Calculated properties

r²SCAN+U predicts that EuNp(PO4)2 (P-1) has a magnetisation of 0.80 T and a spin polarisation at Fermi level of 100 %. r²SCAN+U predicts that Ni4O2(OH)3F (P2/m) has a largest atomic moment of 1.75 μB, a magnetisation of 0.21 T and a lead of parallel spins over the best other order of -54 meV per magnetic atom. DFT-r2SCAN predicts that Ca3Ga2O6 (I4/mmm) has a shear modulus of 52.8 GPa, a Young's modulus of 141 GPa, a Poisson ratio of 0.33, a density of 4.39 g/cm³, a hydrostatic bulk modulus of 140 GPa and a universal anisotropy index of 5.1. r²SCAN+D4 with independent particles and HSE06's gap gives orthorhombic Ge$_6$S$_7$ (#63) a spread of the onset of absorption between polarisations of 1.20 eV, a limiting solar efficiency of a film 500 nm thick of 28.5 %, an electronic permittivity by independent particles of 7.02 and an absorption coefficient at 589 nm of 11.10 per μm. r²SCAN+rVV10 gives monoclinic CrTi$_2$Te$_6$ (#12) a nearest neighbours (Ti–Te) of 2.72 Å and a nearest neighbours (Cr–Te) of 2.73 Å. DFT-r2SCAN gives CaMgPuN3 (P21/m) a spin polarisation of current of 100 %. MACE-MPA-0 (machine-learned potential) predicts that LaScNi2Al2 (P-3m1) has a lowest optical phonon at the zone centre (negative if imaginary) of 66.29 cm⁻¹. PBEsol + spin-orbit coupling gives cubic Y$_4$PtGa$_{12}$ (#229) a resistivity rise at 300 K of 0.36 % per K, a resistivity at 77 K of 4.9 μΩ cm, a resistivity of 8nm wire along best of three axes at 300 K of 64 μΩ cm, a current weighted mean free path at 300 K of 12 nm, a Drude lifetime at 300 K of 16 fs and an electronic thermal conductivity by Wiedemann Franz at 300 K of 26 W/(m K). DFT-HSE06 gives trigonal Cs$_2$NaFeH$_6$ (#164) a theoretical least direct gap of 3.32 eV. DFT-r2SCAN predicts that cubic titanium(IV) sulfide has a density of 3.153 g/cm³, a mean distance to the nearest neighbour of 2.427 Å, a lattice constant a of 9.809 Å and a mean distance from Ti to its 6 nearest neighbours of 2.427 Å. Experiment gives TiS2 (C6, P-3m1) a density of 3.27 g/cm³. r²SCAN+rVV10 with HSE06 band edges predicts that a Sb interstitial (Sb$_{i}$) in tetragonal InAlSb$_2$ (#115) (under the most favorable growth conditions for the defect) (remark: further charges may be stable) has a formation energy with Fermi level in mid gap of 2.91 eV. r²SCAN+U gives monoclinic Cu$_4$NiRh$_2$SnO$_8$ (#10) a bulk modulus of 165 GPa.